DFT results

Crystal & Symmetry & Theory & Result \\
\hline
CaMgBiH & P4/nmm & PBEsol & volume of the conventional unit cell (Z = 2) 170.5 Å³ \\
NaLaO2 & Fd-3m & r²SCAN & volume of the conventional unit cell 1060 Å³; number of formula units Z 16 \\
K$_{2}$TaSBr$_{5}$ & I4mm & HSE06 & volume of the conventional unit cell (Z = 2) 585.3 Å³; volume per atom 32.51 Å³ \\
beta-InSe & - & r2SCAN+D3(BJ)-ATM & volume of the conventional unit cell 238.9 Å³; number of atoms in the cell 8 \\
SnC & P63mc & revTPSS & volume of the conventional unit cell 129.6 Å³; number of formula units Z 4 \\
MgSnN2 & R3m & PET-OMAD-S (machine-learned potential) & volume of the conventional unit cell (hexagonal axes) 168.8 Å³; number of atoms in the cell 12; volume per atom 14.06 Å³ \\
Heusler Rh$_{2}$CuSn & Fm$\bar{3}$m & LDA & volume of the conventional unit cell 224.8 Å³; number of atoms in the cell 16 \\
Ca$_{2}$Rh$_{3}$Al & R$\bar{3}$m & PET-OMat-S (machine-learned potential) & volume of the conventional unit cell (hexagonal axes) 327.3 Å³; number of atoms in the cell 18 \\
ScSe & P6$_{3}$/mmc & OFR2 & volume of the conventional unit cell (4 atoms) 80.65 Å³ \\
CaYIr6B4 & Pmmm & r²SCAN & volume of the conventional unit cell 159.4 Å³; number of atoms in the cell 12 \\
YSc$_{3}$Al$_{2}$N$_{6}$ & Pm & PET-MAD-S 1.6 (machine-learned potential) & volume of the conventional unit cell 138.8 Å³; number of formula units Z 1 \\
Hg$_{2}$P$_{2}$Se$_{6}$ & C2/c & r2SCAN+D4 & volume of the conventional unit cell 1032 Å³; number of atoms in the cell 40; volume per atom 25.80 Å³ \\
CaMnZnP & P4/nmm & r²SCAN & volume of the conventional unit cell (Z = 2) 160.4 Å³ \\
Ag$_{3}$Cu$_{2}$NiSb$_{2}$ & R3m & PBEsol & volume of the conventional unit cell (hexagonal axes) 392.0 Å³; number of atoms in the cell 24 \\
U$_{2}$Pt$_{2}$In & P4/mbm & r²SCAN & volume of the conventional unit cell (Z = 2) 226.2 Å³ \\
PdH & Fm-3m & HSE06 & volume of the conventional unit cell 68.48 Å³; number of atoms in the cell 8; volume per atom 8.560 Å³ \\
Sc2AlInO6 & Cm & PBEsol & volume of the conventional unit cell 230.9 Å³; number of formula units Z 2; volume per atom 11.54 Å³ \\
ScInTe3 & R3m & r²SCAN & volume of the conventional unit cell (hexagonal axes, 15 atoms) 511.4 Å³; volume per atom 34.09 Å³ \\
KNaGe$_{7}$ & P3m1 & PBE & volume of the conventional unit cell 201.9 Å³; number of formula units Z 1; volume per atom 22.44 Å³ \\
Mg$_{2}$HgZnSe$_{3}$S & Cm & MACE-MPA-0 (machine-learned potential) & volume of the conventional unit cell 418.3 Å³; number of atoms in the cell 16 \\
EuCdGeS$_{4}$ & Ama2 & r2SCANh & volume of the conventional unit cell 679.6 Å³; number of atoms in the cell 28; volume per atom 24.27 Å³ \\
AgCu$_{2}$Sn$_{5}$ & Cm & PBEsol & volume of the conventional unit cell (16 atoms) 342.1 Å³ \\
BaSr$_{2}$Mn$_{2}$O$_{6}$ & I4/mmm & PBE+U & volume of the conventional unit cell (22 atoms) 326.0 Å³; volume per atom 14.82 Å³ \\
Ag$_{2}$SnCl$_{6}$ & R$\bar{3}$ & PET-OMAD-S+D3(BJ) (machine-learned potential) & volume of the conventional unit cell (hexagonal axes) 610.3 Å³; number of atoms in the cell 27 \\
Mn$_{6}$GeO$_{8}$ & I$\bar{4}$ & r2SCAN+U & volume of the conventional unit cell (30 atoms) 369.3 Å³ \\
Hf$_{3}$Ti$_{5}$N$_{8}$ & Pmmm & PET-OMAD-S (machine-learned potential) & volume of the conventional unit cell 163.1 Å³; number of formula units Z 1; volume per atom 10.19 Å³ \\
ZrTi$_{3}$C$_{4}$ & Pmmm & PBEsol & volume of the conventional unit cell 85.21 Å³; number of atoms in the cell 8 \\
SrAu$_{2}$GeS$_{4}$ & I222 & PBEsol & volume of the conventional unit cell (Z = 2) 371.8 Å³ \\
Ca$_{3}$Zn$_{11}$ & Immm & r²SCAN & volume of the conventional unit cell (28 atoms) 504.8 Å³; volume per atom 18.03 Å³ \\
Ag$_{4}$Cu & I4/mmm & r2SCAN+SOC & volume of the conventional unit cell 161.1 Å³; number of atoms in the cell 10; volume per atom 16.11 Å³ \\
AgCuZnSiTe$_{4}$ & I$\bar{4}$ & r²SCAN & volume of the conventional unit cell (16 atoms) 450.6 Å³ \\
HgPt$_{4}$S$_{5}$ & C2/c & r2SCAN+rVV10 & volume of the conventional unit cell 776.0 Å³; number of formula units Z 4 \\